DFT results

Q: What does r²SCAN give for F5 Ga1 Tl2 [Cmcm, no. 63]?
A: The ΔE_hull is 12 meV/atom, the cohesive energy of the solid is 3.88 eV atom⁻¹, the D_calc is 6.30 g/cc and the ΔE_f with SOC is -2.405 eV atom⁻¹.

Q: What does r²SCAN give for YbTaO4 [P2/c]?
A: The O a-axis RMS displacement at 298 K is 0.074 Å, the rms displacement of O along the b axis at 298 K is 0.077 Å and the O c-axis RMS displacement at 298 K is 0.077 Å.

Q: What does r2SCAN shifted to the HSE06 gap give for Cd3 F10 Rb4 [I4/mmm, no. 139]?
A: The threshold energy for direct absorption of 1 per micrometer is 6.89 eV, the calculated excess of the optical onset over the energy gap is 1.45 eV, the threshold energy for direct absorption of 10 per micrometer is 7.44 eV, the 589 nm absorption coefficient due to k-conserving transitions is 0.00 per μm and the ideal PCE at 0.5 μm absorber thickness (direct transitions only) is 0.0 %.

Task: estimate the r2SCAN+U result for Co1 O10 P2 V2 [P21/c, no. 14].
Answer: 11 component of the elastic stiffness tensor in Voigt notation 279 GPa, 12 component of the elastic stiffness tensor in Voigt notation 79.2 GPa, 13 component of the elastic stiffness tensor in Voigt notation 70.9 GPa, 22 component of the elastic stiffness tensor in Voigt notation 168 GPa, 23 component of the elastic stiffness tensor in Voigt notation 70.2 GPa and 33 component of the elastic stiffness tensor in Voigt notation 125 GPa